P4O7 (P21/c) was studied in r2SCAN+rVV10, where its shortest P–O bond length equals 1.45 Å. KPb₂UBr₈ (P2/m, #10) was studied in r2SCAN+U, where its electron effective mass m_e* along the b direction equals 0.36 m0, its electron effective mass along a direction 10° from [001] equals 1.3 m0 and its conduction-band effective mass 10° off the bc-plane normal equals 3.8 m0. Within HSE06, the Ge–vacancy complex (Ge_Zr–V_Zr) in baddeleyite (zirconia) (remark: Ge_Zr–v_Zr(-4) may not be converged; v_Zr can rearrange into a lower defect) is found to have an E_b (isolated defects minus complex) for Ge_Zr⁰ + V_Zr⁴⁻ ⇌ (Ge_Zr–V_Zr)⁴⁻ of 0.58 eV. Pt6Cu5Sb (Immm) was studied in PET-OMat-S (machine-learned potential) (remark: without LO-TO splitting), where its highest Γ-point phonon frequency equals 208 1/cm. The P–Ta complex (P_Se–Ta_W) in 2H-tungsten diselenide was studied in r2SCAN, where its (1-/0) thermodynamic transition level above the valence band edge equals 0.12 eV and its (2-/1-) thermodynamic transition level above the valence band edge equals 0.51 eV. KCd2AlF8 (P2/m) was studied in r2SCAN, where its cell volume per atom equals 14.1 Å³ per atom. Within r2SCAN with HSE06 band edges, F substituting for Se (F_Se) in Ta₂Pd₃Se₈ (Pbam, #55) (site 4h at 0.07 0.38 0.5, in the growth that favours it most) is found to have a ΔE_f(q = +1) with the Fermi energy at the VBM of 0.89 eV and a ΔE_f(q = -1) with the Fermi energy at the VBM of 2.60 eV. amorphous Ge₄₄S₅₆ was studied in r2SCAN+rVV10 (remark: a learned potential made the glass; this method failed its lab check; its conductivities tend to be low), where its diffuson thermal conductivity (Allen-Feldman) at 300 K equals 0.244 W m⁻¹ K⁻¹ and its D_th at 300 K equals 0.164 mm²/s. Within r2SCAN, LaPdP (P63/mmc) (remark: metallic, and in good metals electrons carry most of the heat) is found to have an electronic thermal conductivity from the Wiedemann–Franz law at 300 K of 11 W m⁻¹ K⁻¹, a bulk-to-shear modulus ratio of 2.27, a longitudinal wave speed c_L of 4.88 km s⁻¹, a transverse speed of sound of 2.57 km s⁻¹, an average speed of sound of 2.87 km s⁻¹, a Debye temperature T_D of 310 K and an amorphous limit of the lattice thermal conductivity of 0.73 W m⁻¹ K⁻¹. Within r2SCAN with HSE06 band edges, Sb on Ge's site in kesterite Cu2ZnGeS4 (I-4) is found to have a (0/1+) thermodynamic transition level above the valence band edge of 0.85 eV, a (0/1+) thermodynamic transition level below the conduction band edge of 1.05 eV, a (1-/0) thermodynamic transition level above the valence band edge of 1.38 eV and a (1-/0) thermodynamic transition level below the conduction band edge of 0.53 eV. Cs₂CrClBr₅ (I4mm, #107) (+2.4% biaxial strain in the (001) plane, other dimensions held) was studied in PBEsol+DMFT, where its largest long-lived d-shell local moment in the paramagnetic state equals 3.126 μB and its largest instantaneous d-shell magnetic moment equals 3.363 μB. BaCuO₄ (P-1, #2) was studied in LAK (remark: doubtful: it includes the strain energy of another functional's geometry), where its formation enthalpy equals -1.37 eV/atom.